Sc4SeS5 [Pmmm], temperature: 300, grain: 20 by r2SCAN+rVV10 → c-axis κ_lat at 300 K from first-principles Boltzmann transport (r²SCAN) 5.65 W/(m·K)
orthorhombic SrCu5In2 [Immm] by r²SCAN → Re εr at 633 nm wavelength -17, ε2 at 633 nm 11